DFT results

InAl₃N₂P₂ (P3m1)
functional: PET-MAD-S 1.6 (machine-learned potential)
Hill shear modulus: 50.64 GPa
modulus of elasticity (Hill average): 130.9 GPa
elastic stiffness coefficient c11: 151.5 GPa
elastic stiffness coefficient c12: 56.03 GPa
elastic stiffness coefficient c13: 79.15 GPa
elastic stiffness coefficient c33: 256.5 GPa

amorphous Hf89Y11 oxide
functional: r2SCAN+rVV10
remark: a learned potential made the glass; this method failed its lab check; its conductivities tend to be low
Allen-Feldman thermal conductivity at 100 K: 0.426 W/(m K)
Allen-Feldman thermal conductivity at 150 K: 0.592 W/(m K)
Allen-Feldman thermal conductivity at 200 K: 0.718 W/(m K)
Allen-Feldman thermal conductivity at 250 K: 0.809 W/(m K)
Allen-Feldman thermal conductivity at 400 K: 0.956 W/(m K)
Allen-Feldman thermal conductivity at 500 K: 1.00 W/(m K)

Y2Cu3Ga6 (P-62m)
functional: r²SCAN
principal EFG component Vzz at the Y site: -1.56 ×10²¹ V/m²
EFG asymmetry parameter η at the Y site: 0.00
principal EFG component Vzz at the Cu site: -1.01 ×10²¹ V/m²
EFG asymmetry parameter η at the Cu site: 0.18
size of the Cu NMR quadrupolar coupling CQ: 5.38 MHz
highest NQR transition frequency for Cu: 2.70 MHz

Na₄UO₅ (I4/m), (100) face, Na termination above O and Na
functional: r²SCAN
energy of filled surface states above the top of the valence band: 0.32 eV
mean of the two principal surface stresses (tension positive): 0.6 N/m

Ti₃ZnC (Pm3̄m)
functional: r²SCAN
energy below which phonons contribute half of the electrical resistivity at 77 K: 18 meV

amorphous Ge₂₂As₂₇Te₅₁
functional: r2SCAN with HSE06's shift
remark: a learned potential made the glass; this method failed a lab check: Tauc gap, between like materials
theoretical optical gap E_opt from Tauc extrapolation: 0.656 eV

V₄Mn₅Ru (P4/mmm)
functional: r²SCAN
net magnetization: 0.42 μB/atom

Sr2BiCuO6 (C2/m)
functional: r²SCAN
stiffness matrix element C11: 133 GPa
stiffness matrix element C12: 63.6 GPa
stiffness matrix element C13: 55.1 GPa
stiffness matrix element C22: 207 GPa
stiffness matrix element C23: 97.5 GPa
stiffness matrix element C33: 247 GPa

Ca₃Pd₂Ag (P4/mmm)
functional: r²SCAN
stiffness matrix element C11: 87.6 GPa
stiffness matrix element C12: 37.7 GPa
stiffness matrix element C13: 36.9 GPa
stiffness matrix element C33: 78.1 GPa
stiffness matrix element C44: 25.1 GPa
stiffness matrix element C66: 24.5 GPa

TiCuZn11 (C2/m)
functional: r²SCAN
principal EFG component Vzz at the Ti site: -1.78 ×10²¹ V/m²
EFG asymmetry parameter η at the Ti site: 0.66
size of the Ti NMR quadrupolar coupling CQ: 10.7 MHz
highest NQR transition frequency for Ti: 2.18 MHz
principal EFG component Vzz at the Cu site: -0.96 ×10²¹ V/m²
EFG asymmetry parameter η at the Cu site: 0.45

CuTi₂O₅ (C2/c)
functional: r2SCAN+U
remark: without scattering by spins
lattice thermal conductivity along the a axis at 300 K from the Boltzmann transport equation with r2SCAN+U: 5.09 W/(m K)
lattice thermal conductivity along the b axis at 300 K (BTE, r2SCAN+U): 4.85 W/(m K)
c-axis lattice thermal conductivity at 300 K from the Boltzmann transport equation with r2SCAN+U: 6.69 W/(m K)
largest eigenvalue of κ_lat (r2SCAN+U, phonon BTE, T = 300 K): 6.70 W/(m K)
average κL at 300 K without isotope scattering (r2SCAN+U, phonon BTE): 5.46 W/(m K)

Sn₃GeSi₈ (Cm)
functional: GGA-PBEsol
electronic DOS in a window of about ±0.4 eV centered on the Fermi energy: 0.128 states/eV per atom

BaHfF₆ (Cmme), S dopant on a F site, site 8m at 0 0.07 0.16
functional: r2SCAN with HSE06 band edges
remark: further charges may be stable
number of unpaired electrons in the +3 charge state: 0.00
number of unpaired electrons in the +1 charge state: 0.00
number of unpaired electrons in the 0 charge state: 1
number of unpaired electrons in the -1 charge state: 0.00

La12Ru3In2 (I4/mmm)
functional: r²SCAN
mean Bader atomic volume of lanthanum: 29.9 Å³
mean Bader atomic volume of ruthenium: 29.1 Å³
mean Bader atomic volume of indium: 45.6 Å³

C₉H₁₉ClN₂O₂S₂Si (Pc)
functional: r2SCAN+rVV10
theoretical energy gap: 3.85 eV

Sr2Zn2Bi3 (Cmcm)
functional: r2SCAN+rVV10
strontium 4d density of states at the Fermi energy per eV per strontium atom: 0.11
zinc 3d density of states at the Fermi energy per eV per zinc atom: 0.003
bismuth 6s density of states at the Fermi energy per eV per bismuth atom: 0.017
bismuth 6p density of states at the Fermi energy per eV per bismuth atom: 0.21

inverse spinel Zn₂SnO₄ (Imma), (101) face, half a layer of Zn termination above Zn and 4 O, from the bulk band edges
functional: r²SCAN
surface electron affinity χ: 3.60 eV
experiment: Zn2SnO4 (Fd-3m): surface electron affinity 4.33 eV

Tl₂BeI₄ (P2₁)
functional: r2SCAN+rVV10
principal EFG component Vzz at the Be site: 0.028 ×10²¹ V/m²
EFG asymmetry parameter η at the Be site: 0.55
size of the Be NMR quadrupolar coupling CQ: 0.036 MHz
highest NQR transition frequency for Be: 0.019 MHz

Ge3Te2S (P-3m1), (10-11) surface
functional: r2SCAN+rVV10
remark: perhaps lowered by a distortion
surface energy per unit area: 0.31 J m⁻²

Ru₃Ir₃Co (R3m), (112̄0) face, 5.3 Å film
functional: r²SCAN
remark: doubtful
surface energy per unit area: 2.99 J m⁻²

Mg₂FeGaMo₂O₈ (Pmma)
functional: r2SCAN+U
ΔHf: -2.27 eV atom⁻¹

hexagonal ZrP (P6₃/mmc)
functional: linear response in r2SCAN
EPC constant λ: 0.25

Hf₂ON₂ (I4/mmm), Fe dopant on a Hf site
functional: HSE
(−/0) level relative to the valence band maximum: 0.86 eV
(−/0) level's depth below the conduction band minimum: 2.17 eV
(2−/−) level relative to the valence band maximum: 2.61 eV
(2−/−) level's depth below the conduction band minimum: 0.41 eV

antiperovskite K₃AuO
functional: r²SCAN
frequency of the lowest Γ-point optical mode (negative values denote imaginary frequencies): 50.26 cm⁻¹